DFT results

Mg₂In₂TeS₄ (#164), (0001)-oriented surface; r²SCAN+rVV10; surface energy per unit area 0.14 J m-2
C15 Laves phase BaPd2 (Fd-3m), (111) surface, another cut; r2SCAN; surface energy per unit area 0.85 J m-2
ZnMnGeO₄ (#62), (121)-oriented surface; r²SCAN+U+rVV10 (remark: perhaps lowered by a distortion); surface energy per unit area 1.20 J m-2
Sc₂MgO (#194), (101̄2)-oriented surface; r2SCAN; surface energy per unit area 1.11 J m-2
Sr₂CaF₆ (#164), (101̄3)-oriented surface; r²SCAN+rVV10; surface energy per unit area 0.60 J m-2
HfCu₂Al (#194), (101̄0)-oriented surface, 10.8 Å slab; HSE06 (remark: doubtful: it includes the strain energy of another functional's geometry); surface energy per unit area 2.37 J m-2
CaNiSn₃ (#65), (111)-oriented surface, spin polarisation off; r2SCAN; surface energy per unit area 0.84 J m-2
Hf₃Al₂ (#136), (102)-oriented surface; r2SCAN; surface energy per unit area 2.06 J m-2
YCuAgIn (#216), (100)-oriented surface, a half-occupied layer of CuAg termination above YIn; r2SCAN; surface energy per unit area 1.31 J m-2
AuAg₃ (#12), (010)-oriented surface, 7.2 Å slab; r2SCAN; surface energy per unit area 1.08 J m-2
Pd₄GeSb (#62), (111)-oriented surface; r2SCAN; surface energy per unit area 1.00 J m-2
LiInSnSe₄ (#24), (110)-oriented surface; r2SCAN; surface energy per unit area 0.33 J m-2